Simulation summary

In2ZnMg8 (Immm) / r2SCAN / E_form -0.1 eV per atom
Pd3LiSi2 (Imm2) / r2SCAN / E_form -0.6 eV per atom
AgSbSe (Pnma) / PET-MAD-S 1.6 (machine-learned potential) / E_form -0.1 eV per atom
GaIn2Sc3 (P4/mmm) / r2SCAN / E_form -0.6 eV per atom
Ti2Ba2Te5 (P-1) / r2SCAN / E_form -1.4 eV per atom
SnCdPb3Te5 (R3m) / r2SCAN / E_form -0.4 eV per atom
AgPbAsS4 (I-4) / r2SCAN / E_form -0.2 eV per atom
Li4NAt (Pbcm) / r2SCAN / E_form -0.7 eV per atom
NiPbNa2O4 (P2/m) / r2SCAN+U / E_form -1.5 eV per atom
AuIrF6 (P-1) / r2SCAN+rVV10 / E_form -1.4 eV per atom
Cu2Au2O3 (I41/amd) / PBEsol (remark: doubtful) / E_form -0.3 eV per atom
Y3SbSe (Pnma) / r2SCAN+rVV10 / E_form -1.4 eV per atom